Calculated properties

Hf3Ir4Al in P4/mmm by r²SCAN, quasi-harmonic to first order, at constant pressure, with the electrons' part, if any -> heat capacity at constant pressure at 300 K by r2SCAN 195.2 J/(mol K)
rock-salt TiC by r²SCAN, quasi-harmonic to first order, at constant pressure, with the electrons' part, if any -> heat capacity at constant pressure at 300 K by r2SCAN 34.6 J/(mol K) [measured: heat capacity = 33.81 J/(mol K) (298 K)]
WNi6Al in P4/mmm by r²SCAN, quasi-harmonic to first order, at constant pressure, with the electrons' part, if any -> heat capacity at constant pressure at 300 K by r2SCAN 188.8 J/(mol K)
ThCu2Si2 in I4/mmm by r²SCAN, quasi-harmonic to first order, at constant pressure, with the electrons' part, if any -> heat capacity at constant pressure at 300 K by r2SCAN 117.0 J/(mol K)
chalcopyrite CdSiAs2 by r²SCAN+rVV10, quasi-harmonic to first order, at constant pressure, with the electrons' part, if any -> heat capacity at constant pressure at 300 K by r2SCAN 91.2 J/(mol K)
ScTi3N4 in R-3m by r²SCAN, quasi-harmonic to first order, at constant pressure, with the electrons' part, if any -> heat capacity at constant pressure at 300 K by r2SCAN 151.2 J/(mol K)
MgHgSi2As4 in I-4 by r²SCAN, quasi-harmonic to first order, at constant pressure, with the electrons' part, if any -> heat capacity at constant pressure at 300 K by r2SCAN 180.8 J/(mol K)
Tm2BeB3C2 in Pmc21 by r²SCAN, quasi-harmonic to first order, at constant pressure, with the electrons' part, if any -> heat capacity at constant pressure at 300 K by r2SCAN 129.6 J/(mol K)